First-principles data

Compound, Space group, Functional, Spin splitting ΔEVB [meV], Spin-splitting parameter α of the valence band [eV Å], Spin-splitting energy ΔE (CB) [meV], Conduction band spin splitting parameter αc [eV Å]
C14H12ClNO2, #2, r2SCAN+SOC, 0.00, 0.00, 0.00, 0.00
K3AgSn3Se8, #125, r2SCAN+SOC, 0.00, 0.00, 0.00, 0.00
KLuGeSe3, #11, r2SCAN+SOC, 0.00, 0.00, 0.00, 0.00
BaTeSe3, Pnma, r2SCAN+SOC, 0.00, 0.00, 0.00, 0.00